formula  space group  method  result
monoclinic ScAg2SbS4  P2/m, monoclinic  PBE0  theoretical Eg 1.56 eV
tetragonal ordered Zr0.5Ti0.5TaSi  P4mm, tetragonal  PET-MAD-S 1.6 (machine-learned potential)  lowest Γ-point phonon frequency excluding acoustic modes (imaginary reported as negative) 126.5 cm^-1
orthorhombic ordered Mg0.2Cd0.2Zn0.6O(1 2 0) surface  Pna2_1, orthorhombic  DFT (r2SCAN)  surface energy σ 1.14 J m-2
Sr2Ni3Zn2  C2/m  DFT (r2SCAN)  reflectivity at 450 nm 54 %; reflectivity at 550 nm 55 %; reflectivity at 633 nm 56 %; reflectivity at 650 nm 57 %